formula & symmetry & system & theory & remark & result \\
\hline
orthorhombic Cr1 V1 & Imma, No. 74 & - & SCAN & - & density of states within about 0.2 eV of the Fermi energy 0.757 states/eV per atom; Fermi velocity averaged over the Fermi surface 4.210 10⁵ m/s \\
tetragonal Ba5 Mn4 O21 Y8 & I4/m, No. 87 & - & r²SCAN+U & - & magnetization M 0.00 Bohr magnetons per atom \\
Y3Pd3In2Sn & Amm2 & - & r²SCAN & - & ε″ (interband, 3 eV) 14; ε″ (interband, 5 eV) 6.7 \\
MgPt6Sb & P4/mmm & 121Sb Mössbauer spectrum & r²SCAN & - & δ$_{IS}$ (Sb, rel. to InSb) 0.17 mm/s; e²qQ for Sb -1.22 mm/s; Sb-site V$_{zz}$ 2.79 ×10²¹ V/m²; quadrupole asymmetry parameter for antimony 0.00 \\
orthorhombic B6 Ca3 Rh8 & Fmmm, No. 69 & - & r²SCAN & - & DOS at the Fermi level 0.27 per eV per atom \\
Sb$_{0.75}$Bi$_{1.25}$Se$_{3}$ & Pnma, No. 62 & statistically disordered mixed crystal & HSE06 & - & calculated bandgap 1.47 eV \\
rhombohedral C1 Ga1 V2 & R$\bar{3}$m, No. 166 & - & r²SCAN+SOC & doubtful: it includes the strain energy of another functional's geometry & ΔH$_{f}$ -0.54 eV/atom \\
hexagonal B2 Os3 Y1 & P6/mmm, No. 191 & - & MACE-MPA-0 (machine-learned potential) & - & lowest optical phonon frequency at Γ (imaginary shown as negative) -98.53 cm⁻¹ \\
tetragonal Co1 Rh2 Zn1 & P4/mmm, No. 123 & - & r²SCAN & metallic, and in good metals electrons carry most of the heat & B/G 2.42; v$_{l}$ 5.56 km s⁻¹; S-wave velocity V$_{S}$ 2.87 km s⁻¹; Debye velocity 3.21 km s⁻¹; θ$_{Debye}$ 405 K; minimum phonon thermal conductivity 1.1 W/m·K \\
orthorhombic Mg3 Zr13 & Amm2, No. 38 & - & r²SCAN & - & zirconium 4d occupation number per atom 3.2; mean energy of the filled zirconium 4d states measured from the Fermi level -1.36 eV \\
orthorhombic Gd1 K1 Mn1 S3 & Cmcm, No. 63 & 155Gd Mössbauer spectroscopy & r²SCAN+rVV10 & - & Gd isomer shift relative to the SmPd$_{3}$ source 0.51 mm/s; e²qQ for Gd 4.38 mm/s; Gd-site V$_{zz}$ 9.95 ×10²¹ V/m²; quadrupole asymmetry parameter for gadolinium 0.44 \\
tetragonal C1 La1 Si2 V2 & P4/mmm, No. 123 & - & r²SCAN & - & density 5.535 g/cm³; mean NN distance 2.329 Å; unit cell dimension a 4.074 Å; length of lattice vector c 5.584 Å; average V-site bond length (2 nearest neighbors) 2.037 Å \\
rhombohedral Au6 Bi1 In5 & R32, No. 155 & [1$\bar{1}$00] axis strained uniaxially by +4.5% & r²SCAN & - & density of states within about 0.4 eV of the Fermi energy 0.357 states/eV per atom; tension-positive uniaxial stress 2.122 GPa \\
Zr3Ti2Si3 & Fmm2 & - & r²SCAN & - & max. atomic moment 0.68 μB; magnetization 0.22 T; Fermi-level spin polarization magnitude 44 %; energetic preference for ferromagnetism over the lowest-lying alternative ordering 6 meV per magnetic atom \\
hexagonal La2 Mg1 Re3 & P6$_{3}$/mmc, No. 194 & - & r²SCAN & - & V/N 20.7 Å³/atom \\
orthorhombic Ca3 Mn1 N3 & Cmcm, No. 63 & absolute temperature 300 K & r²SCAN & - & size of cubic forces relative to harmonic forces in per cent for classical thermal motion 16; percentage contribution of four-phonon processes to the scattering of heat-carrying phonons 8; Wigner coherence term as a percentage of total κ$_{L}$ 4 \\